Simulation summary

* CrPSe4 (C2/m): r2SCAN+rVV10 shear elastic modulus 19.0 GPa, Young's modulus 47.1 GPa, Poisson coefficient 0.24, calculated density 4.70 g/cm^3, bulk modulus (K) 24.4 GPa, elastic anisotropy index Aᵁ 3.0
* GaNi4Y2Ge3 (P-4m2): DFT-r2SCAN shear elastic modulus 55.0 GPa, Young's modulus 145 GPa, Poisson coefficient 0.32, calculated density 7.38 g/cm^3, bulk modulus (K) 133 GPa, elastic anisotropy index Aᵁ 0.39
* MgO (P63/mmc): DFT-r2SCAN shear elastic modulus 104 GPa, Young's modulus 258 GPa, Poisson coefficient 0.24, calculated density 3.58 g/cm^3, bulk modulus (K) 165 GPa, elastic anisotropy index Aᵁ 0.97; vs measured: MgO (Fm-3m): shear modulus = 130 GPa, Young's modulus = 332 GPa (polycrystal); MgO (magnesiowustite): bulk modulus = 160 GPa (isothermal); MgO (periclase, Fm-3m): density = 3.5 g/cm³; MgO (rock salt, Fm-3m): Poisson's ratio = 0.182 (298 K, Hill average from single-crystal constants, ultrasonic pulse)
* MgAg7Zn4 (P-1): DFT-r2SCAN shear elastic modulus 27.6 GPa, Young's modulus 75.7 GPa, Poisson coefficient 0.37, calculated density 8.86 g/cm^3, bulk modulus (K) 96.5 GPa, elastic anisotropy index Aᵁ 3.8
* Zn2SrO3 (Cmc21): r2SCAN+rVV10 shear elastic modulus 28 GPa, Young's modulus 78 GPa
* PtIrLuSi2 (P4/nmm): DFT-r2SCAN shear elastic modulus 74 GPa, Young's modulus 197 GPa
* BiVSbO6 (C2/c): r2SCAN+U shear elastic modulus 65.5 GPa, Young's modulus 171 GPa, Poisson coefficient 0.31, calculated density 6.83 g/cm^3, bulk modulus (K) 141 GPa, elastic anisotropy index Aᵁ 0.83
* Sn2CuY2 (C2/m): DFT-r2SCAN shear elastic modulus 42.4 GPa, Young's modulus 108 GPa, Poisson coefficient 0.27, calculated density 6.68 g/cm^3, bulk modulus (K) 77.2 GPa, elastic anisotropy index Aᵁ 0.51
* Cu4YLa3 (P4/mmm): DFT-r2SCAN shear elastic modulus 24.0 GPa, Young's modulus 63.6 GPa, Poisson coefficient 0.33, calculated density 6.77 g/cm^3, bulk modulus (K) 60.6 GPa, elastic anisotropy index Aᵁ 0.02
* Ga3BeCo8WTa3 (Pm-3m): DFT-r2SCAN shear elastic modulus 107 GPa, Young's modulus 276 GPa
* TaTiCuO5 (P21/c): DFT-r2SCAN shear elastic modulus 36 GPa, Young's modulus 94 GPa
* Ag2Ba6O (P21/c): DFT-r2SCAN shear elastic modulus 7.4 GPa, Young's modulus 19.4 GPa, Poisson coefficient 0.31, calculated density 4.82 g/cm^3, bulk modulus (K) 17.3 GPa, elastic anisotropy index Aᵁ 0.65
* ordered Sn0.25Ge0.75 (P-4m2): DFT-r2SCAN shear elastic modulus 43 GPa, Young's modulus 104 GPa
* AlNb2ZrB8 (P6/mmm): DFT-r2SCAN shear elastic modulus 173 GPa, Young's modulus 419 GPa, Poisson coefficient 0.21, calculated density 5.79 g/cm^3, bulk modulus (K) 241 GPa, elastic anisotropy index Aᵁ 0.65
* SbPO2F6 (P-1): r2SCAN+rVV10 shear elastic modulus 8 GPa, Young's modulus 20 GPa
* GaSbSe (Pm): DFT-r2SCAN shear elastic modulus 19 GPa, Young's modulus 46 GPa
* InPdTb (P-62m): DFT-r2SCAN shear elastic modulus 28.8 GPa, Young's modulus 78.6 GPa, Poisson coefficient 0.36, calculated density 9.67 g/cm^3, bulk modulus (K) 95.0 GPa, elastic anisotropy index Aᵁ 0.88
* BaSn2O4H2 (P21/m): r2SCAN+rVV10 shear elastic modulus 13.2 GPa, Young's modulus 34.9 GPa, Poisson coefficient 0.32, calculated density 4.99 g/cm^3, bulk modulus (K) 29.8 GPa, elastic anisotropy index Aᵁ 4.9
* Sc2La2BaO7 (P42/mnm): DFT-r2SCAN shear elastic modulus 72.0 GPa, Young's modulus 185 GPa, Poisson coefficient 0.28, calculated density 5.85 g/cm^3, bulk modulus (K) 142 GPa, elastic anisotropy index Aᵁ 0.06
* UV2O7(SeO3) (P-1): r2SCAN+rVV10 shear elastic modulus 23 GPa, Young's modulus 58 GPa
* BiZr2P (P63/mmc): DFT-r2SCAN shear elastic modulus 67.1 GPa, Young's modulus 168 GPa, Poisson coefficient 0.25, calculated density 7.97 g/cm^3, bulk modulus (K) 112 GPa, elastic anisotropy index Aᵁ 0.59
* Rh2Mg2Ge (P4/mbm): DFT-r2SCAN shear elastic modulus 46.6 GPa, Young's modulus 124 GPa, Poisson coefficient 0.33, calculated density 6.58 g/cm^3, bulk modulus (K) 115 GPa, elastic anisotropy index Aᵁ 1.2
* CrOBr (Pmmn): r2SCAN+rVV10 shear elastic modulus 34 GPa, Young's modulus 82 GPa
* Sc3ZnGa3 (C2/m): DFT-r2SCAN shear elastic modulus 57.6 GPa, Young's modulus 142 GPa, Poisson coefficient 0.23, calculated density 5.16 g/cm^3, bulk modulus (K) 87.0 GPa, elastic anisotropy index Aᵁ 0.15
* Ba2ZnS2F2 (P-4m2): DFT-r2SCAN shear elastic modulus 30.7 GPa, Young's modulus 78.4 GPa, Poisson coefficient 0.28, calculated density 4.84 g/cm^3, bulk modulus (K) 58.5 GPa, elastic anisotropy index Aᵁ 0.50
* V4CrCuO12 (C2): r2SCAN+U shear elastic modulus 33.8 GPa, Young's modulus 88.0 GPa, Poisson coefficient 0.30, calculated density 3.61 g/cm^3, bulk modulus (K) 73.4 GPa, elastic anisotropy index Aᵁ 0.23
* InPdSr (P-62m): DFT-r2SCAN shear elastic modulus 19.4 GPa, Young's modulus 52.4 GPa, Poisson coefficient 0.35, calculated density 6.88 g/cm^3, bulk modulus (K) 58.1 GPa, elastic anisotropy index Aᵁ 1.3
* GaZnCu2 (Pmmn): DFT-r2SCAN shear elastic modulus 55.9 GPa, Young's modulus 147 GPa, Poisson coefficient 0.31, calculated density 8.51 g/cm^3, bulk modulus (K) 129 GPa, elastic anisotropy index Aᵁ 0.20
* UHg3Te2Cl6 (P21/c): r2SCAN+rVV10 shear elastic modulus 7.9 GPa, Young's modulus 20.9 GPa, Poisson coefficient 0.32, calculated density 5.94 g/cm^3, bulk modulus (K) 19.4 GPa, elastic anisotropy index Aᵁ 2.6; vs measured: UHg3Te2Cl6 (monoclinic): density = 5.929 g/cm³ (153 K, calculated from X-ray cell)
* Cu4Mg4La5 (I4/m): DFT-r2SCAN shear elastic modulus 13.5 GPa, Young's modulus 36.9 GPa, Poisson coefficient 0.37, calculated density 5.39 g/cm^3, bulk modulus (K) 46.4 GPa, elastic anisotropy index Aᵁ 1.0
* Mo3Ta5 (P4/mmm): DFT-r2SCAN shear elastic modulus 61.1 GPa, Young's modulus 168 GPa, Poisson coefficient 0.38, calculated density 14.6 g/cm^3, bulk modulus (K) 227 GPa, elastic anisotropy index Aᵁ 0.84
* TmFe6Sn6 (P6/mmm): DFT-r2SCAN shear elastic modulus 65.3 GPa, Young's modulus 162 GPa, Poisson coefficient 0.24, calculated density 8.94 g/cm^3, bulk modulus (K) 105 GPa, elastic anisotropy index Aᵁ 0.38